formula & space group & functional & result \\
\hline
WCu & Pm-3m, #221 & MACE-MPA-0 (machine-learned potential) & volume of the unit cell (Z = 1) 27.48 Å³; volume per atom 13.74 Å³ \\
NaTl2NpCl6 & C2/m, #12 & r2SCAN+rVV10 & cell volume V (20 atoms) 587.6 Å³ \\
BaMg2Sb2 & Fddd & LDA & unit cell volume (40 atoms) 1253 Å³ \\
VPt5 & Cmmm & PET-OMat-S (machine-learned potential) & unit cell volume (Z = 2) 182.1 Å³ \\
rhombohedral Sb & - & PET-OMAD-S (machine-learned potential) & conventional cell volume (hexagonal axes, 6 atoms) 178.6 Å³ \\
TiTaC2 & R-3m, #166 & PBEsol & unit cell volume (hexagonal axes, Z = 3) 125.6 Å³ \\
Co2SeS & P-3m1, #164 & r2SCAN & volume of the unit cell 214.0 Å³; number of atoms in the cell 16 \\
Be2VO4 & Cmce, #64 & r2SCAN+U & conventional cell volume 226.8 Å³; number of atoms in the cell 28 \\
NaIrTe2 & P-3m1, #164 & PBEsol & cell volume (Z = 1) 99.46 Å³ \\
WMo & R-3m, #166 & LDA & unit cell volume (hexagonal axes) 94.06 Å³; number of formula units Z 3; volume per atom 15.68 Å³ \\
cuprite (Cu2O) & - & rigid-ion Morse (force field) & unit-cell volume 77.87 Å³; number of atoms in the cell 6 \\
ZrTiGeO6 & P321, #150 & PBEsol & volume of the unit cell 288.1 Å³; number of formula units Z 3 \\